Am1 B6 Ba2 O12 (R-3) was studied in r2SCAN meta-GGA, where its electron effective mass equals 0.55 m0.

Within r2SCAN+U, the (10-14) surface of ZnMnO3 (R-3) (ending in O over 2 O, from the bulk band edges) is found to have a surface EA of 5.23 eV.